Calculated properties

| compound | space group | method | density-of-states mass of the electrons [mₑ] | density-of-states mass of the holes [mₑ] | electrons' least distance to the next band, among the states near their edge [eV] | electron mass in the lightest direction [mₑ] | electron mass in the heaviest direction [mₑ] | distance from the electrons' edge to the other spin's [eV] |
|---|---|---|---|---|---|---|---|---|
| Al2 Ga1 O6 Sc1 | Pna21, No. 33 | r²SCAN | 0.48 | 7.97 | 0.73 | 0.48 | 0.50 | 0.00 |
| Be1 S2 Zn1 | Pna21, No. 33 | r²SCAN | 1.64 | 1.56 | 0.00 | 0.36 | 1.79 | 0.00 |